DFT results

crystal & symmetry & method & largest atomic magnetic moment [μ_B] & magnetization [T] & magnitude of the spin polarisation of the Fermi-level density of states [%] & energy by which FM order is favored over the best competing order [meV per magnetic atom] \\
\hline
FeIrPd2 & P4/mmm & DFT-r2SCAN & 3.49 & 0.00 & 0.00 & -6.7 \\